First-principles data

Mo6BGe2 in P-31m by r²SCAN (remark: doubtful: the cell and its end members may not have kept one structure) => energy of mixing from Mo2Ge and Mo2B in the P-31m structure 7.674 meV/atom